Rb2Ti2O5 (C2/m) was studied in r2SCAN+rVV10, where its volume of the conventional unit cell equals 294.1 Å³ and its number of formula units Z equals 2.
barium silver oxide (BaAg2O2) (I41/amd) was studied in DFT-r2SCAN, where its unit cell volume equals 370.8 Å³ and its number of formula units Z equals 4.
indium gallium phosphide (InGa5P6) (P-4m2) was studied in GFN1-xTB (tight binding), where its unit cell volume equals 274.7 Å³ and its number of atoms in the cell equals 12.
Within DFT-r2SCAN, MgNi2Pt9 intermetallic (P4/mmm) is found to have a conventional cell volume of 174.6 Å³ and a number of formula units Z of 1.
barium lutetium telluride (BaLu2Te4) (Cmcm) was studied in r2SCAN+rVV10, where its cell volume (28 atoms) equals 950.3 Å³ and its volume per atom equals 33.94 Å³.
As2TeSeS (P1) was studied in r2SCAN+D4, where its unit cell volume (5 atoms) equals 156.2 Å³ and its volume per atom equals 31.23 Å³.
Within DFT-PBEsol, Nb4P4Se3S (C2) is found to have a volume of the unit cell of 400.8 Å³ and a number of formula units Z of 2.
molybdenum silicide (Mo2Si3) (P-4c2) was studied in DFT-r2SCAN, where its unit cell volume (20 atoms) equals 307.6 Å³ and its volume per atom equals 15.38 Å³.
Within DFT (LDA), ScGe2GaS5 (P3m1) is found to have a cell volume (9 atoms) of 168.6 Å³ and a volume per atom of 18.74 Å³.
Within MS2, cubic lead titanate (Pm-3m) is found to have a unit cell volume of 60.86 Å³ and a number of atoms in the cell of 5.
Within PET-OMat-S (machine-learned potential), PtCu intermetallic (C2) is found to have a unit cell volume (Z = 8) of 222.5 Å³.
Co2Pt3Ni3 intermetallic (Cm) was studied in DFT-PBEsol, where its unit-cell volume (16 atoms) equals 199.6 Å³.
Sc6GeSe2S3 (C2/m) was studied in DFT-r2SCAN, where its unit-cell volume (Z = 2) equals 459.1 Å³.
Within DFT-PBEsol, cadmium tin oxide (Cd6SnO8) (Fm-3m) is found to have a volume of the conventional unit cell of 823.8 Å³ and a number of atoms in the cell of 60.
Within DFT-PBEsol, Ni2CuIn (P4/mmm) is found to have a unit cell volume (4 atoms) of 51.03 Å³.
niobium vanadium oxide (Nb3VO10) (Imm2) was studied in DFT-r2SCAN, where its unit cell volume equals 863.0 Å³ and its number of atoms in the cell equals 56.
titanium indium nitride (Ti3InN4) (Pm-3m) was studied in DFT (LDA), where its cell volume (Z = 1) equals 79.58 Å³.
Within DFT-HSE06, LuBaTe2Cl (P4/mmm) is found to have a cell volume of 176.5 Å³ and a number of atoms in the cell of 5.
Within r2SCAN+rVV10, Zn3CaS2Se2 (R3m) is found to have a conventional cell volume (hexagonal axes) of 558.0 Å³ and a number of atoms in the cell of 24.
magnesium cobalt oxide (Mg3CoO4) (Cmmm) was studied in DFT-r2SCAN, where its unit cell volume (Z = 2) equals 149.7 Å³.
Sn2Ga2Mg4CaSr (Amm2) was studied in DFT-r2SCAN, where its unit cell volume equals 503.9 Å³ and its number of atoms in the cell equals 20.
Within r2SCAN+U, nickel iron oxide (Ni6Fe2O9) (P-31m) is found to have a cell volume (Z = 1) of 164.1 Å³.
Within DFT-HSE06, Y2Ga2AlBAs6 (C2) is found to have a cell volume of 587.2 Å³ and a number of atoms in the cell of 24.
niobium indium aluminum carbide (Nb4InAlC2) (P-6m2) was studied in BEEF-vdW, where its cell volume (8 atoms) equals 122.7 Å³ and its volume per atom equals 15.33 Å³.